Simulation summary

| Formula | Space group | Functional | Result |
|---|---|---|---|
| potassium hexahydridosilicate | Fm-3m, No. 225 | MACE-MPA-0 (machine-learned potential) | unit cell volume 481.9 Å³; number of atoms in the cell 36 |
| zinc selenide | P6_222, No. 180 | optPBE-vdW | unit cell volume 130.3 Å³; number of formula units Z 3 |
| TaMnIr2 | I4/mmm | r2SCAN | cell volume V (Z = 2) 120.5 Å³; volume per atom 15.06 Å³ |
| Sn2Ge2Sb5 | R-3m, No. 166 | r2SCAN+rVV10 | cell volume (hexagonal axes) 752.8 Å³; number of formula units Z 3 |
| thallium cadmium rhodium iodide TlCdRhI6 | P312, No. 149 | HSE06 | conventional cell volume 362.9 Å³; number of atoms in the cell 9; volume per atom 40.32 Å³ |
| La6SbBiAs4 | C2 | PBEsol | unit cell volume 729.4 Å³; number of formula units Z 2 |
| ScMgZr2 intermetallic | P4mm, No. 99 | r2SCAN | unit cell volume (Z = 1) 93.36 Å³ |
| ThNi2Sn2 intermetallic | P4/nmm, No. 129 | r2SCAN+rVV10 | cell volume 194.5 Å³; number of atoms in the cell 10 |
| Ga2B2N3As | P3m1, No. 156 | rev-vdW-DF2 | unit cell volume 102.0 Å³; number of formula units Z 1 |
| A15 Cr3Pt | Pm-3n, No. 223 | r2SCAN | volume of the conventional unit cell 99.21 Å³; number of formula units Z 2 |
| lanthanum ferrite | R-3, No. 148 | r2SCAN+U | cell volume V (hexagonal axes) 403.2 Å³; number of atoms in the cell 30; volume per atom 13.44 Å³ |
| YAlO3 | Pnma | r2SCAN0 | volume of the unit cell 200.0 Å³; number of formula units Z 4 |
| niobium vanadium cobalt silicide Nb3VCo2Si4 | C2, No. 5 | N12 | unit-cell volume 273.9 Å³; number of atoms in the cell 20 |
| Mg2Pt | I4/mcm | PBE | cell volume V 230.3 Å³; number of atoms in the cell 12 |
| CoCuAl2 intermetallic | Cmme, No. 67 | HSEsol+SOC | cell volume V (16 atoms) 189.7 Å³ |
| lithium zinc hydride Li2ZnH4 | Pnma, No. 62 | r2SCAN | unit cell volume (28 atoms) 266.6 Å³ |
| tantalum indium sulfide Ta3In2S6 | R32, No. 155 | PBEsol | volume of the conventional unit cell (hexagonal axes) 673.7 Å³; number of atoms in the cell 33 |
| ruthenium titanium germanide Ru2TiGe | Fm-3m, No. 225 | r2SCANh | unit cell volume 218.1 Å³; number of atoms in the cell 16 |
| TlNbB2O6 | Pna21 | r2SCAN | unit-cell volume (Z = 4) 548.0 Å³ |
| V2Fe2PtNi3 | I4mm | r2SCAN | volume of the conventional unit cell (16 atoms) 193.0 Å³; volume per atom 12.06 Å³ |
| InSn | P4/mmm | SCAN | volume of the conventional unit cell 53.91 Å³; number of formula units Z 1 |
| Ti2Nb2Rh | I4/mmm | r2SCAN | unit cell volume (10 atoms) 163.1 Å³; volume per atom 16.31 Å³ |
| TaTiGe2Si2 | F222, No. 22 | PBE | cell volume V (24 atoms) 371.0 Å³ |
| GdPaRu2 intermetallic | P4/mmm, No. 123 | r2SCAN | volume of the unit cell 81.48 Å³; number of formula units Z 1 |
| Y2Ti2Rh3 intermetallic | R-3m, No. 166 | MACE-MPA-0 (machine-learned potential) | conventional cell volume (hexagonal axes) 431.8 Å³; number of formula units Z 3 |
| yttrium bismuth indium oxide YBi7In8O24 | P1, No. 1 | r2SCANh | unit-cell volume (Z = 1) 552.0 Å³ |
| cobalt sulfarsenide | P2_13, No. 198 | r2SCAN | cell volume (Z = 4) 171.9 Å³; volume per atom 14.32 Å³ |
| Fe3CoAs4 | Pm | r2SCAN | volume of the unit cell (Z = 1) 111.0 Å³ |
| NaCdPO4 | Pnma | r2SCAN | unit-cell volume (28 atoms) 356.4 Å³ |
| CrZnSbTe | R3m, No. 160 | r2SCAN | volume of the conventional unit cell (hexagonal axes, 12 atoms) 303.2 Å³; volume per atom 25.27 Å³ |
| lanthanum scandium antimonide LaScSb | I4/mmm, No. 139 | r2SCAN+rVV10 | volume of the unit cell 343.7 Å³; number of formula units Z 4 |
| Na4Be3Si3As2 | Pmm2, No. 25 | r2SCAN+rVV10 | cell volume 231.8 Å³; number of formula units Z 1 |